r²SCAN+rVV10 run on RbDy2Cl7 (Pnma) finished: heat capacity per unit mass at constant volume and 298 K = 0.359 J g⁻¹ K⁻¹
DFT-r2SCAN run on GaAl3O6 (R-3) finished: heat capacity per unit mass at constant volume and 298 K = 0.665 J g⁻¹ K⁻¹
r²SCAN+U run on MgFeP2O7 (P-1, triclinic) finished: heat capacity per unit mass at constant volume and 298 K = 0.699 J g⁻¹ K⁻¹
DFT-r2SCAN run on LaAgOSe (P4/nmm) finished: heat capacity per unit mass at constant volume and 298 K = 0.270 J g⁻¹ K⁻¹
DFT-r2SCAN run on barium pyroborate (P2_1/c, monoclinic) finished: heat capacity per unit mass at constant volume and 298 K = 0.404 J g⁻¹ K⁻¹
r²SCAN+rVV10 run on Sn5Se4 (P2_1/c, monoclinic) finished: heat capacity per unit mass at constant volume and 298 K = 0.240 J g⁻¹ K⁻¹
r²SCAN+rVV10 run on BaIn(BF4)F2 (P1, triclinic) finished: heat capacity per unit mass at constant volume and 298 K = 0.472 J g⁻¹ K⁻¹
r²SCAN+rVV10 run on ethylene glycol (C2H6O2) finished: heat capacity per unit mass at constant volume and 298 K = 1.34 J g⁻¹ K⁻¹
DFT-r2SCAN run on Ca5MgS6 (C2/m, monoclinic) finished: heat capacity per unit mass at constant volume and 298 K = 0.659 J g⁻¹ K⁻¹
DFT-r2SCAN run on ScSeS (C2/m, monoclinic) finished: heat capacity per unit mass at constant volume and 298 K = 0.442 J g⁻¹ K⁻¹
DFT-r2SCAN run on ZnP2S6 (C2/c) finished: heat capacity per unit mass at constant volume and 298 K = 0.594 J g⁻¹ K⁻¹
DFT-r2SCAN run on K2Zr(BO3)2 (R-3m, rhombohedral) finished: heat capacity per unit mass at constant volume and 298 K = 0.652 J g⁻¹ K⁻¹